Calculated properties

Compound  Space group  Method  Result
Pd4Au3Zn  I4/mmm, no. 139  r²SCAN  electric field gradient Vzz at Pd -2.12 ×10²¹ V/m²; asymmetry parameter of the electric field gradient at Pd 0.17; magnitude of e²qQ/h at the Pd site 33.8 MHz; highest zero-field quadrupole resonance frequency of the Pd nuclei 10.1 MHz; electric field gradient Vzz at Zn -0.67 ×10²¹ V/m²; asymmetry parameter of the electric field gradient at Zn 0.00
Hf4InC2Bi  P-6m2, no. 187  r²SCAN  electric field gradient Vzz at Bi -43.8 ×10²¹ V/m²; asymmetry parameter of the electric field gradient at Bi 0.00; magnitude of e²qQ/h at the Bi site 447 MHz; highest zero-field quadrupole resonance frequency of the Bi nuclei 74.5 MHz
HfCo2Ga5  I4/mmm, no. 139  r²SCAN  electric field gradient Vzz at Hf 2.56 ×10²¹ V/m²; asymmetry parameter of the electric field gradient at Hf 0.00; magnitude of e²qQ/h at the Hf site 209 MHz; highest zero-field quadrupole resonance frequency of the Hf nuclei 44.7 MHz; electric field gradient Vzz at Co -1.69 ×10²¹ V/m²; asymmetry parameter of the electric field gradient at Co 0.00
MgCdSe2  Pc  r2SCAN+rVV10  electric field gradient Vzz at Mg 1.49 ×10²¹ V/m²; asymmetry parameter of the electric field gradient at Mg 0.10; magnitude of e²qQ/h at the Mg site 7.18 MHz; highest zero-field quadrupole resonance frequency of the Mg nuclei 2.15 MHz; electric field gradient Vzz at Cd 3.03 ×10²¹ V/m²; asymmetry parameter of the electric field gradient at Cd 0.72
Cd3InCr8S16  R3m, no. 160  r²SCAN  electric field gradient Vzz at In 0.45 ×10²¹ V/m²; asymmetry parameter of the electric field gradient at In 0.00; magnitude of e²qQ/h at the In site 8.31 MHz; highest zero-field quadrupole resonance frequency of the In nuclei 1.39 MHz
Sc2CS  R-3m, no. 166  r²SCAN  electric field gradient Vzz at Sc 0.52 ×10²¹ V/m²; asymmetry parameter of the electric field gradient at Sc 0.00; magnitude of e²qQ/h at the Sc site 2.79 MHz; highest zero-field quadrupole resonance frequency of the Sc nuclei 0.598 MHz; electric field gradient Vzz at C 0.20 ×10²¹ V/m²; asymmetry parameter of the electric field gradient at C 0.00
C10H13BiCl2O2  P-1  r2SCAN+rVV10  electric field gradient Vzz at Bi -144 ×10²¹ V/m²; asymmetry parameter of the electric field gradient at Bi 0.32; magnitude of e²qQ/h at the Bi site 1472 MHz; highest zero-field quadrupole resonance frequency of the Bi nuclei 243 MHz
CaIrSiO6  P-31c, no. 163  r²SCAN  electric field gradient Vzz at Ca -2.27 ×10²¹ V/m²; asymmetry parameter of the electric field gradient at Ca 0.07; magnitude of e²qQ/h at the Ca site 2.23 MHz; highest zero-field quadrupole resonance frequency of the Ca nuclei 0.479 MHz; asymmetry parameter of the electric field gradient at Si 0.04